First-principles data

r2SCAN meta-GGA predicts that MnNbSb (space group F-43m) has an energy above hull (E$_{hull}$) of 121 meV atom⁻¹, a cohesive energy of 4.22 eV atom⁻¹, an electronic density of states at the Fermi level N(E$_F$) of 0.34 per eV per atom, an unenhanced Sommerfeld coefficient γ of 2.40 mJ/(mol K²), a crystal density of 7.96 g/cm3 and a ΔE$_f$ with SOC of -0.147 eV atom⁻¹.

r2SCAN meta-GGA predicts that PtCuAu (space group I4mm) has an energy above hull (E$_{hull}$) of 42 meV atom⁻¹, a cohesive energy of 4.41 eV atom⁻¹, an electronic density of states at the Fermi level N(E$_F$) of 0.38 per eV per atom, an unenhanced Sommerfeld coefficient γ of 2.67 mJ/(mol K²), a crystal density of 17.12 g/cm3 and a ΔE$_f$ with SOC of -0.077 eV atom⁻¹.